Calculated properties

compound, symmetry, method, remark, result
CaIn, Pm-3m, DFT-r2SCAN, -, cell volume per atom 28 Å³ per atom
ZrCrP, P4/nmm, DFT-r2SCAN, "metallic, and in good metals electrons carry most of the heat", ratio of bulk modulus to shear modulus 1.43; P-wave velocity V_P 6.60 km s⁻¹; sound velocity v_T (shear mode) 3.97 km s⁻¹; Debye sound velocity v_D 4.39 km s⁻¹; Debye temperature T_D 525 K; minimum lattice thermal conductivity 1.3 W/m·K
Ta6Cr5Ru, Immm, r2SCAN + spin-orbit coupling, -, spin magnetisation 0.20 T
Ga8As7N, F-43m, DFT-r2SCAN, -, E_f -0.3 eV per atom
GaSeS, P1, r2SCAN and r2SCAN+rVV10, signs depend on the cell's orientation, EO coefficient r32 -2.82 pm/V; EO coefficient r42 2.00 pm/V; EO coefficient r63 1.95 pm/V; EO coefficient r12 -1.90 pm/V; EO coefficient r51 1.73 pm/V; EO coefficient r21 -1.69 pm/V
Rh5PdIn6, Cmmm, DFT-r2SCAN, -, "real permittivity ε′ at 633 nm -0.94; optical dielectric constant (imaginary part, 633 nm) 14"
Cs3LiCe2Se6, C2/m, r2SCAN+rVV10, -, average Bader volume of Cs 37.4 Å3; average Bader volume of Li 4.6 Å3; average Bader volume of Ce 19.7 Å3; average Bader volume of Se 39.1 Å3
MgAl2S4 on HfS2, -, HSE06 with r2SCAN's spin-orbit shift, -, theoretical bandgap of HfS2 2.01 eV; theoretical bandgap of MgAl2S4 3.02 eV